First-principles data

Crystal; Symmetry; System; Functional; Remark; Formation energy [eV/atom]; experiment
Na2AgPS4; Pmn21; -; r2SCAN; -; -0.76; -
C8H8Cl2CuN4O8; C2/c; -; r2SCAN+rVV10; -; -0.06; -
InGa3Sb3As; Cm; -; PET-OMAD-S (machine-learned potential); -; -0.12; -
Nb2V2PdIn; Cmmm; superlattice with 1/1 periodicity; BEEF-vdW; doubtful: it includes the strain energy of another functional's geometry; -0.06; -
In8Ga5Sn; I-4; -; r2SCAN; -; 0.10; -
Cs3Ce2PuTe6; C2/m; -; r2SCAN+rVV10; -; -1.61; -
BaSr4SnS6; C2/m; -; PET-MAD-S 1.6 (machine-learned potential); -; -2.13; -
KNa2Au3Sb2; R-3m; -; SG4; -; -0.34; -
Ba4PAt3; Cmmm; -; r2SCAN+rVV10; -; -1.48; -
Sr6Ga2RuO12; C2/m; -; r2SCAN; -; -2.52; -
ZrRh; Cmcm; -; r2SCAN; -; -0.87; -
BaSrCd2O2S2; P3m1; -; r2SCAN; -; -1.90; -
Zr3Ru3Ir3Al2In; Imm2; -; SCAN; doubtful: it includes the strain energy of another functional's geometry; -0.94; -
SrSi4O9; P-6c2; -; PBEsol; -; -2.95; -
BiIn2AlS6; C2/c; -; r2SCAN+rVV10; -; -0.73; -
ScTiO3; R-3; -; r2SCAN+U; -; -3.51; -
VSbO4; I41md; -; r2SCAN; -; -2.08; -
MgNi9In2; R-3m; -; r2SCAN; -; -0.03; -
SrMnWO6; P312; -; r2SCAN; -; -2.55; -
LiLu2CuSe4; Pm; -; r2SCAN+rVV10; -; -1.60; -
Mg7Al22O40; C2; -; r2SCAN; -; -3.25; -
BaNi3Se4; P21/c; -; r2SCAN; -; -0.82; -
V2NiRh; Cmcm; -; MACE-MPA-0 (machine-learned potential); -; -0.25; -
In(OH)3; R-3; -; PBE+D3; -; -1.30; In(OH)3 (Im-3): formation enthalpy -895 kJ/mol (298 K)